First-principles data

PBEsol gives Ti2ZnIn [P4/mmm] a conventional cell volume of 66.48 Å³ and a number of atoms in the cell of 4.
PBE predicts that CaAs2O6 [P-31m] has a conventional cell volume (Z = 1) of 107.5 Å³.